DFT results

formula	symmetry	theory	remark	result
SrAgZnAl2	Imm2	DFT (r2SCAN)	-	unit cell volume 215.4 Å³; number of atoms in the cell 10
orthorhombic CsPuTeO₆	Imma	DFT (r2SCAN)	-	unit cell volume (Z = 4) 616.0 Å³; volume per atom 17.11 Å³
trigonal Er₆C₃Te₂	P3̄m1	DFT (r2SCAN)	-	unit cell volume (11 atoms) 238.7 Å³; volume per atom 21.70 Å³
rhombohedral Ga₄Al₂N₃P₃	R3	SevenNet-l3i5 (machine-learned potential)	-	unit cell volume (hexagonal axes, Z = 3) 562.1 Å³
tetragonal WCrGe	I4/mmm	DFT (r2SCAN)	-	unit cell volume 182.9 Å³; number of atoms in the cell 12
orthorhombic La₂MgGe₃	Pnma	DFT (r2SCAN)	-	unit cell volume (24 atoms) 606.5 Å³
MgZr3O	Cmcm	DFT-PBEsol	-	unit cell volume (20 atoms) 361.1 Å³
Mo2SSe2Te	P3m1	PBE+D3(BJ)	-	unit cell volume (6 atoms) 120.3 Å³; volume per atom 20.04 Å³
Co2Ir	P-6m2	optB88-vdW	not the ground state	unit cell volume (6 atoms) 74.17 Å³
monoclinic Cu₃AgZn₂Si₂S₈	C2	DFT-PBEsol	-	unit cell volume 582.5 Å³; number of atoms in the cell 32; volume per atom 18.20 Å³
trigonal KHf₂SbS₆	P3̄1m	r2SCAN+rVV10	-	unit cell volume (10 atoms) 274.2 Å³
cubic iridium triarsenide (IrAs₃)	Im3̄	RPBE	-	unit cell volume 643.2 Å³; number of atoms in the cell 32
hexagonal SrPd₂Ga₃	P6/mmm	DFT (r2SCAN)	-	unit cell volume 111.6 Å³; number of formula units Z 1
HfTa5Nb6	Immm	DFT (r2SCAN)	-	unit cell volume 439.9 Å³; number of formula units Z 2
orthorhombic PdCuAg₅Au	Fmm2	DFT (r2SCAN)	-	unit cell volume 522.1 Å³; number of formula units Z 4; volume per atom 16.32 Å³
gurimite (barium orthovanadate)	-	SCAN	-	unit cell volume (hexagonal axes, Z = 3) 615.8 Å³; volume per atom 15.79 Å³
Ta2WCo	Fm-3m	SevenNet-0 (machine-learned potential)	-	unit cell volume (16 atoms) 251.8 Å³
Fe2Co2Ni5Au3	Cm	DFT (r2SCAN)	-	unit cell volume (Z = 2) 304.2 Å³
tetragonal MnReAl	I4mm	DFT-PBEsol	doubtful: it relaxed to a cell whose proportions differ from the given one's by over 8%	unit cell volume (Z = 2) 76.03 Å³; volume per atom 12.67 Å³
tetragonal Ba₂SbTaO₆	P4/mmm	DFT-PBE	-	unit cell volume (Z = 1) 155.5 Å³
monoclinic Pb₂HgS₂Cl₂	C2/m	SCAN+rVV10	-	unit cell volume (14 atoms) 395.8 Å³
tetragonal Rb₂NbBr₆	I4/mmm	r2SCAN+rVV10	-	unit cell volume (18 atoms) 579.1 Å³
hexagonal Sc₂O	P6₃mc	SevenNet-l3i5 (machine-learned potential)	-	unit cell volume (Z = 2) 91.16 Å³
tetragonal TlAg₂InTe₄	I4̄2m	r2SCAN+rVV10	-	unit cell volume 543.7 Å³; number of atoms in the cell 16; volume per atom 33.98 Å³